First-principles data

At the r2SCAN level, Sr2Mg(BO3)2 (C2/m) shows an electron Frohlich coupling of 2.99, an electron polaron binding of 187 meV, an electron polaron mass of 1.3 m_e, a hole Frohlich coupling of 5.96 and a mean longitudinal polar phonon of 59 meV.
According to r²SCAN+rVV10, Au(111) on BaO-ended BaZrO3(001) (cubic perovskite structure) (remark: this method failed a lab check: a work of adhesion's change between two substrates) has a work of separation of 0.69 J/m², a work of adhesion (at most twice the metal's surface energy) of 0.69 J/m² and a contact angle of 116 degrees.
According to r2SCAN, Nb5VW4 (P4/mmm) has a net magnetic moment of 0.00 μB per atom.
At the r2SCAN level, Ag2Ir2O7 (Fd-3m) shows a formation energy of -0.60 eV per atom.
According to r2SCAN, RbAlSi (P4/nmm) has a unscreened plasma energy of free electrons of 2.11 eV, a least unscreened plasma energy over polarisations of 0.14 eV, a lowest plasmon of 0.68 eV, a width of clear window above plasmon of 0.00 eV, a sunlight absorbed by an opaque piece of 63 % and a daylight through a 10 nm film of 37 %.
At the r²SCAN+rVV10 with HSE06 band edges level, a P-on-Si substitution in Cd2GeSiAs4 (I-4) (growth conditions giving the lowest defect formation energy) shows a formation energy with Fermi level in mid gap of 0.92 eV.
According to HSE06, migration of the Au interstitial in bixbyite Sc2O3 (Ia-3) (1+ charge state) has a migration barrier (in all three dimensions) of 1.16 eV.
According to r²SCAN+rVV10 shifted to the HSE06 gap, CH6N6O (P2_1/c) has an onset of direct absorption at 1 per μm of 5.45 eV, a calculated onset above band gap of 0.12 eV, an onset of direct absorption at 10 per μm of 5.45 eV, a direct absorption at 589 nm of 0.00 per μm and an efficiency of an ideal solar cell 0.5 μm thick by direct absorption of 0.0 %.
At the r2SCAN level, Zr3O3N2 (Cmcm) (at 300 K) shows a cubic forces at classical thermal displacements percent of harmonic of 12, a four phonon percent of heat carrying phonons scattering of 5 and a tunnelling percent of conductivity of 3.
At the PET-OMat-S (machine-learned potential) level, InAlGa2Sb3As (Pm) shows a bulk modulus of 44 GPa.
At the HSE06 + spin-orbit coupling level, the interface of In0.4375Al0.3125Ga0.25P with GaAs (substrate: GaAs0.75P0.25(001)) shows an electron barrier from the first layer into the second of -0.143 eV, a hole barrier from the first layer into the second of -0.680 eV, a calculated first layer's gap of 2.184 eV and a calculated second layer's gap of 1.361 eV.
According to r2SCAN, ScZr6N8 (Fm-3m) has an absorption of a small sphere in water (400 to 700 nm) of 12 μm²/μm³ and an absorption of a small sphere in water (700 to 1350 nm) of 27 μm²/μm³.
According to MACE-MPA-0 (machine-learned potential), Ca3Sc4O9 (R-3) has a volume of 13.4 Å³ per atom.
According to PBEsol, In3Al2Ga2SbAs6 (Cm) has a longitudinal speed of sound in a polycrystal of 4.474 km/s, a transverse speed of sound in a polycrystal of 2.496 km/s and an elastic Debye temperature of 280.4 K.
According to HSE06, a complex of the Ti vacancy and a Nb-on-Ti substitution in rutile TiO2 (P4_2/mnm) (remark: sensitive to the host's soft mode; the host may rearrange around Nb_Ti–v_Ti(+1); shallow levels aren't counted) has a highest stable charge of 1 e.
At the r²SCAN+rVV10 level, SrInSnBi (Pmmm) shows an elastic constant (C44) of 23.5 GPa, an elastic constant (C55) of 26.9 GPa and an elastic constant (C66) of 22.4 GPa.